Computed values

ZrIr2Zn (No. 123)
functional: HSE06
unit cell volume (4 atoms): 61.72 Å³
volume per atom: 15.43 Å³

chalcopyrite CdSiAs2 (No. 122)
functional: r2SCAN+rVV10
unit cell volume: 378.9 Å³
number of formula units Z: 4

GaTaO4 (No. 216)
functional: r2SCAN+D3(BJ)-ATM
unit cell volume (Z = 4): 597.2 Å³

NiNbP2 (P63/mmc)
functional: r2SCAN
unit cell volume: 112.2 Å³
number of formula units Z: 2

AcGaSi (Pmma)
functional: r2SCAN
unit cell volume: 146.9 Å³
number of atoms in the cell: 6

NaBaNpBr6 (No. 163)
functional: r2SCAN+rVV10
unit cell volume: 657.7 Å³
number of formula units Z: 2
volume per atom: 36.54 Å³

Cs2HgGeSe4 (I-4)
functional: r2SCAN
unit cell volume: 556.9 Å³
number of formula units Z: 2
volume per atom: 34.80 Å³

Y3C2 (No. 164)
functional: optB86b-vdW
unit cell volume (5 atoms): 102.4 Å³
volume per atom: 20.49 Å³

Cu7O8 (Fmmm)
functional: r2SCAN
unit cell volume (60 atoms): 666.6 Å³

Ta3Ru8Sn5 (No. 8)
functional: r2SCAN
unit cell volume: 529.6 Å³
number of atoms in the cell: 32

NaBi2NbO6 (No. 14)
functional: r2SCAN
unit cell volume: 275.4 Å³
number of atoms in the cell: 20

YCuOSe (No. 129)
functional: r2SCAN
unit cell volume (Z = 2): 131.0 Å³

SrCuZnGe2 (No. 119)
functional: BEEF-vdW
unit cell volume: 202.1 Å³
number of formula units Z: 2
volume per atom: 20.21 Å³

Co2PdFe4 (No. 107)
functional: PBEsol
unit cell volume: 162.4 Å³
number of formula units Z: 2
volume per atom: 11.60 Å³

NiCu2 (No. 225)
functional: PBEsol
unit cell volume: 155.9 Å³
number of atoms in the cell: 12

Ga3YN4 (No. 8)
functional: MACE-MPA-0 (machine-learned potential)
unit cell volume: 211.9 Å³
number of atoms in the cell: 16
volume per atom: 13.25 Å³